Simulation summary

With DFT (r2SCAN), we obtain for MgWIr2 (P4/mmm) a shear modulus of 131 GPa, an E-modulus of 325 GPa, a Poisson's ratio ν of 0.24, a mass density of 16.4 g/cm^3, a bulk modulus B of 205 GPa and a universal elastic anisotropy (AU) of 0.53.